{"compound": "Y3Pd3Zn", "space_group": "Cmcm", "method": "r2SCAN", "colour CIELAB (L*)": 80, "colour CIELAB (a*)": -3, "colour CIELAB (b*)": 17, "colour CIELAB (C*)": 17}
{"compound": "LaNi9Ge2", "space_group": "I41/amd", "method": "r2SCAN", "colour CIELAB (L*)": 84, "colour CIELAB (a*)": -1, "colour CIELAB (b*)": 5, "colour CIELAB (C*)": 5}
{"compound": "Pd2CuAl", "space_group": "I4/mmm", "method": "r2SCAN", "colour CIELAB (L*)": 81, "colour CIELAB (a*)": 1, "colour CIELAB (b*)": 5, "colour CIELAB (C*)": 5}
{"compound": "MgPtZn", "space_group": "Imma", "method": "r2SCAN", "colour CIELAB (L*)": 83, "colour CIELAB (a*)": 0.00, "colour CIELAB (b*)": 9, "colour CIELAB (C*)": 9}
{"compound": "YHfP2", "space_group": "R-3m", "method": "r2SCAN", "colour CIELAB (L*)": 63, "colour CIELAB (a*)": 0.00, "colour CIELAB (b*)": -8, "colour CIELAB (C*)": 8}
{"compound": "Ca2AgAl", "space_group": "P4/mmm", "method": "r2SCAN", "colour CIELAB (L*)": 78, "colour CIELAB (a*)": 3, "colour CIELAB (b*)": 8, "colour CIELAB (C*)": 9}
{"compound": "VNi6Ga", "space_group": "P4/mmm", "method": "r2SCAN", "colour CIELAB (L*)": 87, "colour CIELAB (a*)": -2, "colour CIELAB (b*)": 3, "colour CIELAB (C*)": 4}
{"compound": "SrAu2In2", "space_group": "P4/nmm", "method": "r2SCAN", "colour CIELAB (L*)": 88, "colour CIELAB (a*)": -2, "colour CIELAB (b*)": 6, "colour CIELAB (C*)": 6}
{"compound": "W3Al", "space_group": "Pm-3n", "method": "r2SCAN", "colour CIELAB (L*)": 80, "colour CIELAB (a*)": -3, "colour CIELAB (b*)": 0.00, "colour CIELAB (C*)": 3}
{"compound": "Ag2Te3", "space_group": "R-3m", "method": "r²SCAN+rVV10", "colour CIELAB (L*)": 91, "colour CIELAB (a*)": -3, "colour CIELAB (b*)": 6, "colour CIELAB (C*)": 6}
{"compound": "Ag3Au4Sn", "space_group": "I4/mmm", "method": "r2SCAN", "colour CIELAB (L*)": 89, "colour CIELAB (a*)": -2, "colour CIELAB (b*)": 9, "colour CIELAB (C*)": 9}
{"compound": "YAgIn", "space_group": "P-6m2", "method": "r2SCAN", "colour CIELAB (L*)": 76, "colour CIELAB (a*)": 4, "colour CIELAB (b*)": 13, "colour CIELAB (C*)": 14}
{"compound": "Rh3PtIn4", "space_group": "I4/mmm", "method": "r2SCAN", "colour CIELAB (L*)": 73, "colour CIELAB (a*)": 1, "colour CIELAB (b*)": 7, "colour CIELAB (C*)": 7}
{"compound": "Sn2SbSe3", "space_group": "Immm", "method": "r²SCAN+rVV10", "colour CIELAB (L*)": 87, "colour CIELAB (a*)": -4, "colour CIELAB (b*)": 0.00, "colour CIELAB (C*)": 4}
{"compound": "Rh6CuZn", "space_group": "C2/m", "method": "r2SCAN", "colour CIELAB (L*)": 90, "colour CIELAB (a*)": -1, "colour CIELAB (b*)": 3, "colour CIELAB (C*)": 3}
{"compound": "La4CoZn", "space_group": "F-43m", "method": "r2SCAN", "colour CIELAB (L*)": 85, "colour CIELAB (a*)": -1, "colour CIELAB (b*)": 3, "colour CIELAB (C*)": 3}
{"compound": "Zr3AuC", "space_group": "Cmcm", "method": "r2SCAN", "colour CIELAB (L*)": 76, "colour CIELAB (a*)": 0.00, "colour CIELAB (b*)": 14, "colour CIELAB (C*)": 14}
{"compound": "Sc3SnO", "space_group": "P4/mbm", "method": "r2SCAN", "colour CIELAB (L*)": 67, "colour CIELAB (a*)": 5, "colour CIELAB (b*)": -4, "colour CIELAB (C*)": 7}
{"compound": "La2Cu4InGe3", "space_group": "P-4m2", "method": "r2SCAN", "colour CIELAB (L*)": 76, "colour CIELAB (a*)": -1, "colour CIELAB (b*)": 3, "colour CIELAB (C*)": 3}
{"compound": "VRh6Pd", "space_group": "P4/mmm", "method": "r2SCAN", "colour CIELAB (L*)": 90, "colour CIELAB (a*)": 0.00, "colour CIELAB (b*)": 1, "colour CIELAB (C*)": 1}
{"compound": "BaYPd2Ga2", "space_group": "P-3m1", "method": "r2SCAN", "colour CIELAB (L*)": 81, "colour CIELAB (a*)": 1, "colour CIELAB (b*)": 15, "colour CIELAB (C*)": 15}
{"compound": "Y6MgAg5", "space_group": "Immm", "method": "r2SCAN", "colour CIELAB (L*)": 73, "colour CIELAB (a*)": 2, "colour CIELAB (b*)": 8, "colour CIELAB (C*)": 8}
{"compound": "Sr2Cu4SnGe3", "space_group": "P-4m2", "method": "r2SCAN", "colour CIELAB (L*)": 75, "colour CIELAB (a*)": 7, "colour CIELAB (b*)": 21, "colour CIELAB (C*)": 22}
{"compound": "CaAgGa2", "space_group": "Pnma", "method": "r2SCAN", "colour CIELAB (L*)": 80, "colour CIELAB (a*)": -3, "colour CIELAB (b*)": -3, "colour CIELAB (C*)": 4}
{"compound": "SrPd4Ge12", "space_group": "Im-3", "method": "r2SCAN", "colour CIELAB (L*)": 81, "colour CIELAB (a*)": 1, "colour CIELAB (b*)": -3, "colour CIELAB (C*)": 3}
{"compound": "PdRh2Te4", "space_group": "C2/m", "method": "r2SCAN", "colour CIELAB (L*)": 79, "colour CIELAB (a*)": 3, "colour CIELAB (b*)": 8, "colour CIELAB (C*)": 8}
{"compound": "Mo2Pd6Ag", "space_group": "P-6m2", "method": "r2SCAN", "colour CIELAB (L*)": 83, "colour CIELAB (a*)": 0.00, "colour CIELAB (b*)": 0.00, "colour CIELAB (C*)": 1}
{"compound": "CaMgPt2Ga2", "space_group": "P-3m1", "method": "r2SCAN", "colour CIELAB (L*)": 84, "colour CIELAB (a*)": -9, "colour CIELAB (b*)": 17, "colour CIELAB (C*)": 20}
{"compound": "β-Nb2N", "method": "r2SCAN", "colour CIELAB (L*)": 79, "colour CIELAB (a*)": 1, "colour CIELAB (b*)": 2, "colour CIELAB (C*)": 2}
{"compound": "ScNi2Al2", "space_group": "P4/nmm", "method": "r2SCAN", "colour CIELAB (L*)": 76, "colour CIELAB (a*)": -1, "colour CIELAB (b*)": 0.00, "colour CIELAB (C*)": 1}
{"compound": "YRh2", "space_group": "P63/mmc", "method": "r2SCAN", "colour CIELAB (L*)": 83, "colour CIELAB (a*)": 0.00, "colour CIELAB (b*)": 3, "colour CIELAB (C*)": 3}
{"compound": "Sc4CuAg", "space_group": "F-43m", "method": "r2SCAN", "colour CIELAB (L*)": 81, "colour CIELAB (a*)": -5, "colour CIELAB (b*)": 10, "colour CIELAB (C*)": 11}